m-hafnium oxide, (F_{O} + Lu_{Hf}) complex; DFT (r2SCAN); lowest energy found relative to the nearest pair (charge 0, 3.57 Å apart): 0.29 eV; lowest energy found relative to the nearest pair (charge 0, 3.73 Å apart): 0.32 eV; lowest energy found relative to the nearest pair (charge 0, 3.92 Å apart): 0.29 eV; lowest energy found relative to the nearest pair (charge 0, 4.28 Å apart): 0.32 eV; lowest energy found relative to the nearest pair (charge 0, 4.52 Å apart): 0.30 eV; lowest energy found relative to the nearest pair (charge 0, 4.77 Å apart): 0.29 eV
GaN (gallium nitride), (Cd_{Ga} + Li_{Ga}) complex; DFT (r2SCAN); lowest energy found relative to the nearest pair (charge -3, 4.5 Å apart): -0.38 eV